Calculated properties

r²SCAN predicts that B20 CoSi has a cell volume V (Z = 4) of 84.00 Å³ and a volume per atom of 10.50 Å³.